DFT results

NbPdGe (space group Pnma) by DFT (PBEsol) => unit cell volume 186.6 Å³, number of atoms in the cell 12, volume per atom 15.55 Å³
Cu2ZnGeTe4 (space group I-4) by DFT (PBEsol) => unit cell volume (Z = 2) 424.5 Å³
AlGa5N6 (space group Cm, #8) by BLYP+D3(BJ) => unit cell volume (24 atoms) 276.3 Å³, volume per atom 11.51 Å³
PdCo4Fe (space group P6/mmm, #191) by r2SCAN meta-GGA => unit cell volume (Z = 1) 71.64 Å³
Rh3Hf2Li (space group P-3m1, #164) by DFT (PBEsol) => unit cell volume (Z = 1) 92.64 Å³
La10OSe14 (space group I4_1/acd, #142) by B3LYP => unit cell volume 5662 Å³, number of formula units Z 8
Ti2N (space group Cmcm, #63) by DFT (PBEsol) => unit cell volume 142.7 Å³, number of formula units Z 4, volume per atom 11.89 Å³
ordered Zr0.5Ti0.5N (space group R-3m, #166) by DFT (PBEsol) => unit cell volume (hexagonal axes) 126.5 Å³, number of atoms in the cell 12